Computed values

r2SCAN gives rhombohedral Ag2BaGa in R-3m a ΔE_hull of 67 meV atom⁻¹, a cohesive energy Ec of 2.92 eV/atom, a DOS at EF of 0.51 per eV per atom, a Sommerfeld constant without mass enhancement of 4.80 mJ/(mol K²) and a crystallographic density Dx of 6.61 g/cc.
r²SCAN+rVV10 gives Fr2PdP in Amm2 a ΔE_hull of 13 meV atom⁻¹, a DOS at EF of 0.38 per eV per atom, a Sommerfeld constant without mass enhancement of 3.52 mJ/(mol K²), a crystallographic density Dx of 6.80 g/cc and a formation energy per atom including spin-orbit coupling of -0.401 eV/atom.
r2SCAN gives hexagonal HfY in P-6m2 a ΔE_hull of 204 meV atom⁻¹, a cohesive energy Ec of 5.04 eV/atom, a DOS at EF of 1.33 per eV per atom, a Sommerfeld constant without mass enhancement of 6.28 mJ/(mol K²), a crystallographic density Dx of 8.32 g/cc and a formation energy per atom including spin-orbit coupling of 0.202 eV/atom.
r2SCAN gives Ag2InAl in Pmm2 a ΔE_hull of 78 meV atom⁻¹, a cohesive energy Ec of 2.91 eV/atom, a DOS at EF of 0.25 per eV per atom, a Sommerfeld constant without mass enhancement of 2.40 mJ/(mol K²) and a crystallographic density Dx of 8.04 g/cc.
r2SCAN predicts that orthorhombic BaLaMnS4 in Cmcm has a ΔE_hull of 68 meV atom⁻¹, a cohesive energy Ec of 4.89 eV/atom, a DOS at EF of 0.13 per eV per atom, a Sommerfeld constant without mass enhancement of 2.10 mJ/(mol K²) and a crystallographic density Dx of 4.59 g/cc.
r²SCAN+U+rVV10 predicts that rhombohedral CsI8MgMn2 in R-3 has a ΔE_hull of 97 meV atom⁻¹, a DOS at EF of 0.61 per eV per atom, a Sommerfeld constant without mass enhancement of 17.4 mJ/(mol K²), a crystallographic density Dx of 4.56 g/cc and a formation energy per atom including spin-orbit coupling of -0.943 eV/atom.
r2SCAN predicts that Ti2Ir2In in P4/mbm has a ΔE_hull of 28 meV atom⁻¹, a cohesive energy Ec of 5.96 eV/atom, a DOS at EF of 0.68 per eV per atom, a Sommerfeld constant without mass enhancement of 7.95 mJ/(mol K²), a crystallographic density Dx of 11.95 g/cc and a formation energy per atom including spin-orbit coupling of -0.749 eV/atom.
r2SCAN gives hexagonal BGaRh3 in P6_3/mmc a ΔE_hull of 122 meV atom⁻¹, a cohesive energy Ec of 5.43 eV/atom, a DOS at EF of 0.74 per eV per atom, a Sommerfeld constant without mass enhancement of 8.70 mJ/(mol K²) and a crystallographic density Dx of 10.08 g/cc.
r²SCAN+rVV10 gives Sr5CaBi4 in C2/m a ΔE_hull of 89 meV atom⁻¹, a cohesive energy Ec of 3.23 eV/atom, a DOS at EF of 0.02 per eV per atom, a Sommerfeld constant without mass enhancement of 0.5 mJ/(mol K²), a crystallographic density Dx of 5.50 g/cc and a formation energy per atom including spin-orbit coupling of -1.001 eV/atom.
r2SCAN predicts that Ti4NiZn in P4/mmm has a ΔE_hull of 0.0 meV atom⁻¹, a cohesive energy Ec of 4.38 eV/atom, a DOS at EF of 0.69 per eV per atom, a Sommerfeld constant without mass enhancement of 9.78 mJ/(mol K²) and a crystallographic density Dx of 5.72 g/cc.
r2SCAN predicts that monoclinic Cu2Pd8Zr in C2/m has a ΔE_hull of 25 meV atom⁻¹, a cohesive energy Ec of 4.57 eV/atom, a DOS at EF of 0.40 per eV per atom, a Sommerfeld constant without mass enhancement of 10.3 mJ/(mol K²) and a crystallographic density Dx of 10.89 g/cc.
r2SCAN predicts that Pd4PtIn5 in P4/mmm has a ΔE_hull of 43 meV atom⁻¹, a cohesive energy Ec of 3.96 eV/atom, a DOS at EF of 0.31 per eV per atom, a Sommerfeld constant without mass enhancement of 7.3 mJ/(mol K²), a crystallographic density Dx of 11.35 g/cc and a formation energy per atom including spin-orbit coupling of -0.538 eV/atom.
r2SCAN predicts that Au4InGaBi2 in P2/m has a ΔE_hull of 77 meV atom⁻¹, a cohesive energy Ec of 3.00 eV/atom, a DOS at EF of 0.42 per eV per atom, a Sommerfeld constant without mass enhancement of 7.84 mJ/(mol K²), a crystallographic density Dx of 12.65 g/cc and a formation energy per atom including spin-orbit coupling of -0.044 eV/atom.
r2SCAN gives rhombohedral AsCHf2 in R3m a ΔE_hull of 82 meV atom⁻¹, a cohesive energy Ec of 6.84 eV/atom, a DOS at EF of 0.46 per eV per atom, a Sommerfeld constant without mass enhancement of 4.40 mJ/(mol K²), a crystallographic density Dx of 11.62 g/cc and a formation energy per atom including spin-orbit coupling of -1.041 eV/atom.
r2SCAN gives BaYPd2As2 in P-3m1 a ΔE_hull of 0.0 meV atom⁻¹, a cohesive energy Ec of 4.56 eV/atom, a DOS at EF of 0.23 per eV per atom, a Sommerfeld constant without mass enhancement of 3.24 mJ/(mol K²) and a crystallographic density Dx of 7.08 g/cc.
r2SCAN gives monoclinic AlGe2Ni8 in C2/m a ΔE_hull of 76 meV atom⁻¹, a cohesive energy Ec of 4.66 eV/atom, a DOS at EF of 0.74 per eV per atom, a Sommerfeld constant without mass enhancement of 19.2 mJ/(mol K²) and a crystallographic density Dx of 8.59 g/cc.
r2SCAN gives orthorhombic CuRh5Y6 in Cmmm a ΔE_hull of 12 meV atom⁻¹, a cohesive energy Ec of 5.42 eV/atom, a DOS at EF of 0.52 per eV per atom, a Sommerfeld constant without mass enhancement of 14.9 mJ/(mol K²) and a crystallographic density Dx of 7.66 g/cc.
r2SCAN predicts that monoclinic HfPt4Ta in C2/m has a ΔE_hull of 16 meV atom⁻¹, a cohesive energy Ec of 7.15 eV/atom, a DOS at EF of 0.27 per eV per atom, a Sommerfeld constant without mass enhancement of 3.78 mJ/(mol K²), a crystallographic density Dx of 18.94 g/cc and a formation energy per atom including spin-orbit coupling of -0.953 eV/atom.
r2SCAN gives Ca2Pt2Si in C2/c a ΔE_hull of 0.0 meV atom⁻¹, a cohesive energy Ec of 5.12 eV/atom, a DOS at EF of 0.42 per eV per atom, a Sommerfeld constant without mass enhancement of 4.90 mJ/(mol K²), a crystallographic density Dx of 8.01 g/cc and a formation energy per atom including spin-orbit coupling of -1.065 eV/atom.
r2SCAN predicts that hexagonal Ti3Y in P6_3/mmc has a ΔE_hull of 199 meV atom⁻¹, a cohesive energy Ec of 4.34 eV/atom, a DOS at EF of 0.90 per eV per atom, a Sommerfeld constant without mass enhancement of 8.52 mJ/(mol K²) and a crystallographic density Dx of 4.60 g/cc.
r2SCAN gives orthorhombic Al3Ti2Zr in Cmmm a ΔE_hull of 21 meV atom⁻¹, a cohesive energy Ec of 4.76 eV/atom, a DOS at EF of 0.48 per eV per atom, a Sommerfeld constant without mass enhancement of 6.78 mJ/(mol K²) and a crystallographic density Dx of 4.30 g/cc.
r2SCAN predicts that Y2Mg3Cu9 in C222 has a ΔE_hull of 67 meV atom⁻¹, a cohesive energy Ec of 3.60 eV/atom, a DOS at EF of 0.47 per eV per atom, a Sommerfeld constant without mass enhancement of 15.5 mJ/(mol K²) and a crystallographic density Dx of 6.26 g/cc.
r2SCAN predicts that MgV4Ru5 in P4/mmm has a ΔE_hull of 7 meV atom⁻¹, a cohesive energy Ec of 5.53 eV/atom, a DOS at EF of 0.74 per eV per atom, a Sommerfeld constant without mass enhancement of 17.5 mJ/(mol K²) and a crystallographic density Dx of 8.89 g/cc.
r2SCAN predicts that hexagonal GeLaNi in P-6m2 has a ΔE_hull of 21 meV atom⁻¹, a cohesive energy Ec of 4.90 eV/atom, a DOS at EF of 0.87 per eV per atom, a Sommerfeld constant without mass enhancement of 6.12 mJ/(mol K²) and a crystallographic density Dx of 7.03 g/cc.